compound  symmetry  case  method  linear specific heat coefficient γ [mJ/(mol K²)]
Nb4N5  I4/m  +1.5% uniaxial strain along [100]  PBEsol+DMFT  4.734
Ta-Mo compound Ta₆Mo  I4/mmm  (001) face, film 11.5 angstroms in thickness  PBEsol+DMFT  17.388